[MACE-MPA-0 (machine-learned potential)] orthorhombic ordered NiAl0.5In0.5 (space group Pmma, orthorhombic): unit cell volume (24 atoms) = 383.9 Å³
[r2SCAN] orthorhombic TbAuAl (space group Pnma, orthorhombic): cell volume (Z = 4) = 249.5 Å³